First-principles data

Bi3(TeO6)(BO3) [P63, No. 173], Si_{B}; hybrid DFT (HSE06); transition level above valence band (+1/-1): 2.87 eV; transition level below conduction band (+1/-1): 1.16 eV
2H-molybdenum sulfide selenide, N_{Se}; r2SCAN+rVV10 with HSE06 band edges; transition level above valence band (0/-1): 0.26 eV; transition level below conduction band (0/-1): 1.11 eV